Crystal	Symmetry	Theory	Remark	Result
HfBaCl₆	P3̄1c	r²SCAN+rVV10	-	total spin moment per formula unit 0.00 μB
VZnCu₂S₄	I4̄2m	HSE	another spin order may be lower	magnetic moment per formula unit 1.00 μB